{"formula": "rhombohedral O12WY6", "sg": "R-3", "case": "p-type carriers", "xc": "r²SCAN with spin–orbit coupling", "peak τ-scaled power factor σS²/τ at 300 K [×10¹⁰ W/(m K² s)]": 19, "peak τ-scaled power factor σS²/τ at 600 K [×10¹⁰ W/(m K² s)]": 21, "peak τ-scaled power factor σS²/τ at 900 K [×10¹⁰ W/(m K² s)]": 20}
{"formula": "trigonal Br9Rb3Sb2", "sg": "P-3m1", "case": "p-type carriers", "xc": "r²SCAN with spin–orbit coupling", "peak τ-scaled power factor σS²/τ at 300 K [×10¹⁰ W/(m K² s)]": 7.0, "peak τ-scaled power factor σS²/τ at 600 K [×10¹⁰ W/(m K² s)]": 14, "peak τ-scaled power factor σS²/τ at 900 K [×10¹⁰ W/(m K² s)]": 19}
{"formula": "cubic silver metaantimonate (AgSbO3)", "sg": "Fd-3m", "case": "n-type conduction", "xc": "r²SCAN with spin–orbit coupling", "remark": "The undoped crystal's own electrons and holes change the coefficient by 10 μV/K or more up to 10¹⁸ per cm³ at 900 K, and the second set's often at heavier doping and lower temperature too. Those values hang on the gap, and on giving electrons and holes the same relaxation time. r2SCAN usually makes a gap too narrow. HSE06 gives these bands a gap of 2.00 eV", "peak τ-scaled power factor σS²/τ at 300 K [×10¹⁰ W/(m K² s)]": 2.1, "peak τ-scaled power factor σS²/τ at 600 K [×10¹⁰ W/(m K² s)]": 5.8, "peak τ-scaled power factor σS²/τ at 900 K [×10¹⁰ W/(m K² s)]": 10}
{"formula": "triclinic C2H5KN3O3PS2", "sg": "P-1", "case": "p-type carriers", "xc": "r²SCAN with spin–orbit coupling", "remark": "The holes are so heavy that they may hop rather than move in bands, which the calculation assumes", "peak τ-scaled power factor σS²/τ at 300 K [×10¹⁰ W/(m K² s)]": 3.4, "peak τ-scaled power factor σS²/τ at 600 K [×10¹⁰ W/(m K² s)]": 2.9, "peak τ-scaled power factor σS²/τ at 900 K [×10¹⁰ W/(m K² s)]": 2.5}
{"formula": "monoclinic ordered Cd0.5Zn0.5Se", "sg": "Cm", "case": "n-type conduction", "xc": "HSE06 with spin–orbit coupling", "peak τ-scaled power factor σS²/τ at 300 K [×10¹⁰ W/(m K² s)]": 1.4, "peak τ-scaled power factor σS²/τ at 600 K [×10¹⁰ W/(m K² s)]": 3.8, "peak τ-scaled power factor σS²/τ at 900 K [×10¹⁰ W/(m K² s)]": 6.9}
{"formula": "rhombohedral Ga2P2Sr", "sg": "R-3m", "case": "n-type conduction", "xc": "HSE06 with spin–orbit coupling", "peak τ-scaled power factor σS²/τ at 300 K [×10¹⁰ W/(m K² s)]": 17, "peak τ-scaled power factor σS²/τ at 600 K [×10¹⁰ W/(m K² s)]": 46, "peak τ-scaled power factor σS²/τ at 900 K [×10¹⁰ W/(m K² s)]": 79}
{"formula": "Sr5Si2N6", "sg": "C2/c", "case": "electrons", "xc": "HSE06 with spin–orbit coupling", "peak τ-scaled power factor σS²/τ at 300 K [×10¹⁰ W/(m K² s)]": 2.6, "peak τ-scaled power factor σS²/τ at 600 K [×10¹⁰ W/(m K² s)]": 6.6}
{"formula": "ε-silver vanadium oxide", "sg": "C2/m", "case": "p-type carriers", "xc": "r²SCAN with spin–orbit coupling", "remark": "The undoped crystal's own electrons and holes change the coefficient by 10 μV/K or more up to 10¹⁸ per cm³ at 600 K and up to 10²⁰ at 900 K, and the second set's often at heavier doping and lower temperature too. Those values, of which some even have their sign reversed, hang on the gap, and on giving electrons and holes the same relaxation time. r2SCAN usually makes a gap too narrow. HSE06 gives these bands a gap of 1.87 eV", "peak τ-scaled power factor σS²/τ at 300 K [×10¹⁰ W/(m K² s)]": 11, "peak τ-scaled power factor σS²/τ at 600 K [×10¹⁰ W/(m K² s)]": 13, "peak τ-scaled power factor σS²/τ at 900 K [×10¹⁰ W/(m K² s)]": 13}